Calculated properties

Ga₃GeIr₄ (P4/mmm, #123) by PBEsol -> enthalpy of formation -0.3 eV atom⁻¹
ErMn₂Si₂ (I4/mmm, #139) by MACE-MPA-0 (machine-learned potential) -> enthalpy of formation -0.7 eV atom⁻¹